Calculated properties

Q: What does DFT (r2SCAN) give for Pt4SeS3 (P-4m2)?
A: The distance to the next valence band is 0.00 eV.

Q: What does r2SCAN+rVV10 give for C10H28Cl4N4O4 (P-1, #2)?
A: The distance to the next valence band is 0.01 eV.